{"compound": "copper(I) tetrathiophosphate (Cu₃PS₄)", "space_group": "I4̄2m, No. 121", "method": "r²SCAN", "Pugh's ratio B/G": 2.37, "longitudinal sound velocity [km s⁻¹]": 5.72, "transverse speed of sound [km s⁻¹]": 2.98, "mean sound speed [km s⁻¹]": 3.33, "Debye characteristic temperature [K]": 384, "minimum phonon thermal conductivity [W/m·K]": 0.98}
{"compound": "palladium boride Pd₃B", "space_group": "Pnma, No. 62", "method": "r²SCAN", "mean density of states in a window of roughly ±0.4 eV centred on EF [states/eV per atom]": 0.361}
{"compound": "Ta-Ni compound TaNi", "space_group": "P4/nmm, No. 129", "system": "Mo at the Ta position, 1 of 16 replaced", "method": "HSE06", "mean density of states in a window of roughly ±0.4 eV centred on EF [states/eV per atom]": 0.415}
{"compound": "NaCl-type gadolinium monotelluride", "system": "(1 1 0) slab, GdTe termination above GdTe", "method": "r2SCAN+rVV10", "specific surface energy [J/m^2]": 1.0}